DFT results

* AsMnO8Y2 [I-4m2]: r²SCAN+U shifted to the HSE06 gap refractive index at 589 nm (across c) 1.93, refractive index at 589 nm (along c) 2.10